Simulation summary

* RhY<sub>2</sub>Si [No. 38]: r2SCAN with the coupling to phonons Sommerfeld coefficient γ (r2SCAN, SOC-corrected where applicable) 7.80 mJ/(mol K²)
* Hf2Pd9Hg [P4/mmm]: Eliashberg theory (on r2SCAN's linear response, with PBEsol's spin-orbit correction) Sommerfeld coefficient γ (r2SCAN, SOC-corrected where applicable) 8.12 mJ/(mol K²), superconducting transition temperature from anisotropic Eliashberg theory in r2SCAN, including any correction for spin-orbit coupling 0.0 K, electron-phonon mass enhancement parameter λ 0.12, superconducting T<sub>c</sub> within the isotropic approximation to Eliashberg theory 0.0 K, λ⟨ω²⟩ (r2SCAN, with any SOC correction) 27 meV², r2SCAN logarithmically averaged phonon energy ħω_log, with the spin-orbit coupling correction if any 13.6 meV
* Cu<sub>2</sub>ScP<sub>2</sub> [No. 164]: r2SCAN with the coupling to phonons Sommerfeld coefficient γ (r2SCAN, SOC-corrected where applicable) 6.34 mJ/(mol K²)
* MgZr8 [Cmcm], spin-orbit: if heavy: r2SCAN with the coupling to phonons Sommerfeld coefficient γ (r2SCAN, SOC-corrected where applicable) 24.49 mJ/(mol K²)
* SnVTiC [No. 164]: Eliashberg theory (on r2SCAN's linear response, with PBEsol's spin-orbit correction) Sommerfeld coefficient γ (r2SCAN, SOC-corrected where applicable) 5.46 mJ/(mol K²), superconducting transition temperature from anisotropic Eliashberg theory in r2SCAN, including any correction for spin-orbit coupling 0.4 K, electron-phonon mass enhancement parameter λ 0.34, r2SCAN superconducting transition temperature from isotropic Eliashberg theory including any spin-orbit correction 0.1 K, defect-free London length λ<sub>L</sub> calculated with r2SCAN, including the spin-orbit correction if any 58 nm, ξ<sub>clean</sub> (r²SCAN, incl. spin-orbit coupling correction, if any) 3485 nm
* Ge<sub>2</sub>Te<sub>3</sub> [No. 164]: Eliashberg theory (on r2SCAN's linear response, with PBEsol's spin-orbit correction) Sommerfeld coefficient γ (r2SCAN, SOC-corrected where applicable) 9.97 mJ/(mol K²), superconducting transition temperature from anisotropic Eliashberg theory in r2SCAN, including any correction for spin-orbit coupling 3.0 K, electron-phonon mass enhancement parameter λ 0.78, superconducting T<sub>c</sub> within the isotropic approximation to Eliashberg theory 3.0 K, spread of the SC gap Δ(k) over the FS (r2SCAN, incl. any SOC correction) 21 %, defect-free London length λ<sub>L</sub> calculated with r2SCAN, including the spin-orbit correction if any 61 nm